Within SevenNet-0 (machine-learned potential), Ga3Co4Mn in R-3m, #166 is found to have a V/N of 12 Å3/atom.
Ag(NO3)2 in P21/c was studied in r2SCAN+rVV10 and HSE06, where its static dielectric constant ε_0 equals 6.
Within DFT-r2SCAN, Pb2EuAtF5 in P4/nmm is found to have an E_f of -2.7 eV/atom.
MnLiAs2O7 in P1, #1 was studied in DFT-HSE06, where its theoretical E_g (direct) equals 3.02 eV.